Crystal; Symmetry; Theory; Result
MgPdO2; Pmna, no. 53; SevenNet-0 (machine-learned potential); "volume of the conventional unit cell 100.2 Å³; number of atoms in the cell 8"
Na2BiSbSe4; P2/m, no. 10; r²SCAN; volume of the conventional unit cell (Z = 1) 211.1 Å³
thorium diarsenide; P4/nmm, no. 129; PBE; volume of the conventional unit cell (Z = 2) 145.4 Å³
Cr2Tl; I4/mmm, no. 139; PBE; "volume of the conventional unit cell 91.94 Å³; number of atoms in the cell 6"